Simulation summary

Within DFT-r2SCAN, Pd3Cu (space group I4/mmm) is found to have an average Bader volume of Pd of 15.1 Å^3 and an average Bader volume of Cu of 11.2 Å^3.
Within r²SCAN+U, F6 Mg1 Sr1 V1 (space group P-31c, trigonal) is found to have an average Bader volume of Sr of 17.6 Å^3, an average Bader volume of Mg of 4.4 Å^3, an average Bader volume of V of 10.6 Å^3 and an average Bader volume of F of 15.9 Å^3.
C6H6Br2Cl2CuN4 (space group P2_1/c, monoclinic) was studied in r²SCAN+rVV10, where its average Bader volume of Cu equals 10.6 Å^3, its average Bader volume of C equals 10.2 Å^3, its average Bader volume of N equals 11.8 Å^3, its average Bader volume of H equals 4.6 Å^3, its average Bader volume of Br equals 34.3 Å^3 and its average Bader volume of Cl equals 29.1 Å^3.
Ba3 In2 Sn3 (space group Cmcm, orthorhombic) was studied in DFT-r2SCAN, where its average Bader volume of Ba equals 31.4 Å^3, its average Bader volume of In equals 31.1 Å^3 and its average Bader volume of Sn equals 41.4 Å^3.